| Compound | Space group | Case | Functional | Remark | Result |
|---|---|---|---|---|---|
| Zr2Cu2Zn | P4/mbm | - | r2SCAN meta-GGA | - | interband ε2 averaged over 800–2500 nm 34 |
| Ta₉As₂Te₁₆ | No. 1 | well-separated dopants | PET-OMat-S (machine-learned potential) | doubtful: it includes the strain energy of another functional's geometry | pair binding energy (negative = bound) -0.187 eV |
| a-O-La (40 at.% La, balance O) | - | interstitial Co atom (Coᵢ), ⟨…⟩ over sites | r2SCAN meta-GGA | the same calculation in HSE06 failed its lab check; a learned potential made the glass | charge-state transition level (4+/3+) referenced to the VBM 0.21 eV; charge-state transition level (3+/2+) referenced to the VBM 1.03 eV; charge-state transition level (2+/+) referenced to the VBM 2.28 eV; charge-state transition level (+/0) referenced to the VBM 2.97 eV |
| CaSbF5 | C2/c | - | r²SCAN+SOC | - | energy separation of the spin-split valence bands 0.00 meV; valence-band spin-splitting coefficient α 0.00 eV Å; SOC-induced conduction-band spin splitting 0.00 meV; spin-splitting parameter α of the conduction band 0.00 eV Å |
| Pb₂SiSe₄ | No. 14 | - | r²SCAN+rVV10 | - | mean Bader effective charge QB of Pb 0.98 e; mean Bader effective charge QB of Si 2.23 e; mean Bader effective charge QB of Se -1.05 e |
| rutile GeO2 | P42/mnm | at 600 K | r2SCAN meta-GGA | - | heat-carrier mean free path (median) 20 nm; thermal-conductivity-weighted median phonon group velocity 4.7 km/s; κ-weighted median phonon relaxation time 4.0 ps |
| Ag₂CdGeTe₄ | No. 82 | - | r2SCAN meta-GGA | - | max. principal κL (300 K, BTE, r2SCAN) 1.11 W/m-K |
| CoV5O12 | P1 | - | r²SCAN+U and HSE06 | signs depend on the cell's orientation | piezoelectric matrix element e11 (stress-charge form) -0.05 C m⁻²; piezoelectric matrix element e12 (stress-charge form) -0.14 C m⁻²; piezoelectric matrix element e13 (stress-charge form) 0.05 C m⁻²; piezoelectric matrix element e14 (stress-charge form) 0.01 C m⁻²; piezoelectric matrix element e15 (stress-charge form) -0.04 C m⁻²; piezoelectric matrix element e16 (stress-charge form) -0.02 C m⁻² |